Bi2LaLi (space group P4/nmm, No. 129); r2SCAN; ρ(300 K) 36.0 μΩ-cm
NaDyTi2O6 (space group R3); PBEsol; ΔE_f -3.10 eV atom⁻¹